## C18H20O4 in P-1
r2SCAN+rVV10 results
energy above the hull (EAH): 207 meV/atom
cohesive energy per atom: 4.88 eV/atom
ρ_calc: 1.43 g cm⁻³

## glassy In2O3-Al2O3-SiO2 (molar ratio 71.6:11.9:16.5)
r2SCAN+rVV10 results
remark: a learned potential made the glass
Cahill–Pohl κ_min at 300 K: 0.92 W/mK
glass-limit thermal conductivity from Cahill's formula for T ≫ Θ_D: 1.0 W/mK
longitudinal speed of sound: 5.11 km/s
transverse speed of sound: 2.57 km/s

## orthorhombic BeMg2SeTe2 in Imm2, orthorhombic, +2.4% equibiaxial strain in (010)
r²SCAN results
median optical transition energy: 5.737 eV
energy relative to the unstrained structure: 7.925 meV/atom
average in-plane stress (σ_xx + σ_yy)/2 (tensile > 0): 1.918 GPa

## orthorhombic NiGe (101)/fluorite CaF2 (111) interface
r2SCAN+rVV10 results
d_min (film–substrate): 2.25 angstrom
dipole potential step across the interface: 0.73 eV